orthorhombic CrCm$_2$SbO$_7$ (Imma) by r2SCAN+U => energy above the hull (EAH) 2 meV atom⁻¹, density 9.24 g/cm³, M$_{tot}$ 3 μB per formula unit, ΔE$_f$ with SOC -2.781 eV atom⁻¹
monoclinic C$_{14}$H$_{10}$CuN$_6$O$_4$ (Cc) by r2SCAN+rVV10 => energy above the hull (EAH) 262 meV atom⁻¹, E$_{coh}$ 5.18 eV atom⁻¹, density 1.73 g/cm³
tetragonal LiEu(SO$_4$)$_2$ (P$\bar{4}$n2) by DFT-r2SCAN => energy above the hull (EAH) 128 meV atom⁻¹, E$_{coh}$ 4.66 eV atom⁻¹, density 3.29 g/cm³
triclinic C$_{15}$H$_{12}$ClN$_3$O (P$\bar{1}$) by r2SCAN+rVV10 => energy above the hull (EAH) 285 meV atom⁻¹, E$_{coh}$ 5.11 eV atom⁻¹, density 1.55 g/cm³
orthorhombic BiInS$_3$ (Pnma) by r2SCAN+rVV10 => energy above the hull (EAH) 0.0 meV atom⁻¹, E$_{coh}$ 3.51 eV atom⁻¹, density 5.84 g/cm³, ΔE$_f$ with SOC -0.562 eV atom⁻¹
C22H24S2 (P-1) by r2SCAN+rVV10 => energy above the hull (EAH) 94 meV atom⁻¹, E$_{coh}$ 4.90 eV atom⁻¹, density 1.35 g/cm³
garnet-type Ca$_3$In$_2$Ge$_3$O$_{12}$ by DFT-r2SCAN => energy above the hull (EAH) 0.0 meV atom⁻¹, E$_{coh}$ 5.25 eV atom⁻¹, density 5.04 g/cm³
Fr2TeBr4Cl2 (I4/mmm) by r2SCAN+rVV10 => energy above the hull (EAH) 3 meV atom⁻¹, density 5.04 g/cm³, ΔE$_f$ with SOC -1.338 eV atom⁻¹
triclinic CsNiCr$_2$O$_8$ (P$\bar{1}$) by r2SCAN+U => energy above the hull (EAH) 69 meV atom⁻¹, density 3.71 g/cm³
monoclinic platinum dibromide (P2$_1$/c) by r2SCAN+rVV10 => energy above the hull (EAH) 34 meV atom⁻¹, E$_{coh}$ 3.29 eV atom⁻¹, density 7.32 g/cm³, ΔE$_f$ with SOC -0.232 eV atom⁻¹ [measured: PtBr2 (phase not stated): cohesive energy = 2.96 eV per atom (heats of formation), density = 6.65 g/cm³ (298 K), formation enthalpy = -19.2 kcal/mol (298 K)]
tetragonal GdAmV$_2$O$_8$ (I$\bar{4}$m2) by DFT-r2SCAN => energy above the hull (EAH) 1 meV atom⁻¹, E$_{coh}$ 6.33 eV atom⁻¹, density 6.23 g/cm³, ΔE$_f$ with SOC -3.143 eV atom⁻¹
trigonal FrSc(SeO$_4$)$_2$ (P$\bar{3}$) by DFT-r2SCAN => energy above the hull (EAH) 0.0 meV atom⁻¹, density 4.19 g/cm³, ΔE$_f$ with SOC -1.649 eV atom⁻¹
orthorhombic C$_6$H$_8$MnO$_4$S$_2$ (P2$_1$2$_1$2) by r2SCAN+rVV10 => energy above the hull (EAH) 157 meV atom⁻¹, E$_{coh}$ 4.66 eV atom⁻¹, density 2.10 g/cm³
hexagonal LaMgAg$_2$ (P6$_3$/mmc) by DFT-r2SCAN => energy above the hull (EAH) 0.0 meV atom⁻¹, E$_{coh}$ 3.12 eV atom⁻¹, density 6.53 g/cm³
trigonal InGaZrBr$_6$ (P$\bar{3}$1c) by r2SCAN+rVV10 => energy above the hull (EAH) 59 meV atom⁻¹, E$_{coh}$ 3.43 eV atom⁻¹, density 4.08 g/cm³
monoclinic Co$_3$O$_2$F$_4$ (P2$_1$) by r2SCAN+U => energy above the hull (EAH) 93 meV atom⁻¹, density 4.82 g/cm³
BiRuO4 (C2/c) by DFT-r2SCAN => energy above the hull (EAH) 0.0 meV atom⁻¹, E$_{coh}$ 4.52 eV atom⁻¹, density 8.35 g/cm³, ΔE$_f$ with SOC -1.125 eV atom⁻¹
monoclinic Sr$_6$SeS$_5$ (C2/m) by r2SCAN+rVV10 => energy above the hull (EAH) 4 meV atom⁻¹, E$_{coh}$ 4.95 eV atom⁻¹, density 3.82 g/cm³
tetragonal Ga$_2$SeO$_6$ (P4$_2$/mnm) by DFT-r2SCAN => energy above the hull (EAH) 60 meV atom⁻¹, E$_{coh}$ 4.17 eV atom⁻¹, density 6.03 g/cm³
orthorhombic Na$_2$HgGaF$_8$ (Cmmm) by DFT-r2SCAN => energy above the hull (EAH) 37 meV atom⁻¹, E$_{coh}$ 3.45 eV atom⁻¹, density 4.76 g/cm³, ΔE$_f$ with SOC -2.411 eV atom⁻¹
monoclinic Ca$_3$Cu$_2$Br$_8$ (C2/m) by r2SCAN+rVV10 => energy above the hull (EAH) 31 meV atom⁻¹, E$_{coh}$ 3.73 eV atom⁻¹, density 3.91 g/cm³
orthorhombic Rb$_2$AsF$_5$ (Cmcm) by DFT-r2SCAN => energy above the hull (EAH) 0.0 meV atom⁻¹, E$_{coh}$ 3.78 eV atom⁻¹, density 4.03 g/cm³
monoclinic RbAgMnCl$_5$ (C2/c) by r2SCAN+U+rVV10 => energy above the hull (EAH) 77 meV atom⁻¹, density 3.19 g/cm³
rhombohedral ordered Cs$_{0.25}$Rb$_{0.75}$Au (R$\bar{3}$m) by DFT-r2SCAN => energy above the hull (EAH) 24 meV atom⁻¹, E$_{coh}$ 2.39 eV atom⁻¹, density 6.86 g/cm³, ΔE$_f$ with SOC -0.251 eV atom⁻¹
rhombohedral LiCeTeSe (R3m) by r2SCAN+rVV10 => energy above the hull (EAH) 26 meV atom⁻¹, E$_{coh}$ 4.49 eV atom⁻¹, density 5.28 g/cm³, ΔE$_f$ with SOC -1.694 eV atom⁻¹
Mg9Si5 (R32) by DFT-r2SCAN => energy above the hull (EAH) 81 meV atom⁻¹, E$_{coh}$ 2.88 eV atom⁻¹, density 2.19 g/cm³
ZnFeSnO4 (P4122) by r2SCAN+U => energy above the hull (EAH) 19 meV atom⁻¹, density 6.07 g/cm³, ΔE$_f$ with SOC -1.722 eV atom⁻¹
monoclinic EuHPO$_4$ (P2$_1$/c) by DFT-r2SCAN => energy above the hull (EAH) 36 meV atom⁻¹, E$_{coh}$ 5.29 eV atom⁻¹, density 4.87 g/cm³
orthorhombic C$_3$H$_{10}$CdCl$_3$N (Pnma) by r2SCAN+rVV10 => energy above the hull (EAH) 73 meV atom⁻¹, E$_{coh}$ 3.65 eV atom⁻¹, density 2.24 g/cm³
trigonal indium selenoiodide (P3m1) by r2SCAN+rVV10 => energy above the hull (EAH) 0.0 meV atom⁻¹, E$_{coh}$ 2.92 eV atom⁻¹, density 5.71 g/cm³, ΔE$_f$ with SOC -0.648 eV atom⁻¹ [measured: InSeI (tetragonal, I41/a): density = 4.69 g/cm³ (experimental density, not X-ray)]
trigonal CsBiSnCl$_6$ (P312) by r2SCAN+rVV10 => energy above the hull (EAH) 68 meV atom⁻¹, E$_{coh}$ 3.09 eV atom⁻¹, density 3.36 g/cm³, ΔE$_f$ with SOC -1.403 eV atom⁻¹
MoFeMg$_{2}$O$_{6}$ (P1) by r2SCAN+U => energy above the hull (EAH) 77 meV atom⁻¹, density 4.62 g/cm³